Computed values

Compound & Space group & Functional & Result \\
\hline
RbGaBr4 & Pnma & r²SCAN+rVV10 & volume of the unit cell (24 atoms) 837.4 Å³; volume per atom 34.89 Å³ \\
RbBrCl$_2$ & R$\bar{3}$m & HSE06 hybrid DFT & volume of the unit cell (hexagonal axes, Z = 3) 386.6 Å³ \\